Calculated properties

Calculations on ZnSnP4O12 [C2/c] with r²SCAN yield a mean Bader basin volume V_Bader of Zn of 10.9 Å3, a mean Bader basin volume V_Bader of Sn of 19.1 Å3, a mean Bader basin volume V_Bader of P of 2.9 Å3 and a mean Bader basin volume V_Bader of O of 15.7 Å3.
Calculations on TlSeO2F [P21/m] with HSE06+BSE yield a binding energy of the lowest zero-momentum exciton of 1.257 eV, a first bright exciton energy E_X of 2.701 eV and a refractive index n at 589 nm with electron-hole interaction of 2.096.
With r²SCAN+rVV10 with HSE06 band edges, we obtain for a SiH/SnS2 heterobilayer (remark: unreliable, as it has next to no gap) a CBM of the top layer relative to the bottom layer of 2.28 eV.
Calculations on HfMnCoRh [F-43m] (+1% uniaxial strain along [001]) with r²SCAN yield a magnetic moment of 1.3 μ_B/atom.